First-principles data

At the r2SCAN-L level, Pb5Se4Te [No. 160] shows a unit cell volume (hexagonal axes) of 1004 Å³ and a number of formula units Z of 3.
At the PBEsol level, Mg4SSe3 [No. 47] shows a cell volume V of 156.2 Å³ and a number of formula units Z of 1.
At the BLYP+D3(BJ) level, KN3 [No. 166] shows a unit cell volume (hexagonal axes, 12 atoms) of 238.4 Å³.
According to LAK, CuSc3N2S2 [No. 115] has a cell volume V (8 atoms) of 140.8 Å³ and a volume per atom of 17.59 Å³.
At the r2SCAN level, ScHf3Si4 [Pm] shows a volume of the unit cell of 137.0 Å³ and a number of atoms in the cell of 8.
At the r2SCAN level, TaMo3O8 [No. 1] shows a unit cell volume of 134.4 Å³, a number of formula units Z of 1 and a volume per atom of 11.20 Å³.
According to PBEsol, Sc2Ag2Cu2MgIn [No. 115] has a volume of the conventional unit cell of 137.5 Å³, a number of atoms in the cell of 8 and a volume per atom of 17.19 Å³.
At the r2SCAN level, SiSbAs [Pbam] shows a unit cell volume (Z = 8) of 661.4 Å³.
At the r2SCAN level, Gd3SbO3 [C2/m] shows a unit cell volume (28 atoms) of 540.4 Å³.
At the rMS-RPBEl level, Cs3AgAuCl2Br3 [No. 107] shows a unit cell volume (Z = 2) of 837.7 Å³.
According to r2SCAN, Ta4CuAl3 [No. 156] has a unit cell volume (8 atoms) of 133.1 Å³ and a volume per atom of 16.64 Å³.
According to PBE, L11 PtPd [R-3m] has a conventional cell volume (hexagonal axes) of 92.72 Å³ and a number of formula units Z of 3.
According to r2SCAN, CsBa2Ac8Al7Ti2Ta2O34 [P4/mmm] has a unit cell volume (56 atoms) of 711.8 Å³ and a volume per atom of 12.71 Å³.
At the optPBE-vdW level, Pb5HgSe6 [No. 12] shows a cell volume of 710.0 Å³, a number of formula units Z of 2 and a volume per atom of 29.58 Å³.
At the r2SCAN level, Li2AuIn [No. 216] shows a unit cell volume (Z = 4) of 271.8 Å³.
According to SevenNet-l3i5+D3(BJ) (machine-learned potential), KMgAgTe2 [No. 119] has a unit-cell volume (10 atoms) of 294.9 Å³.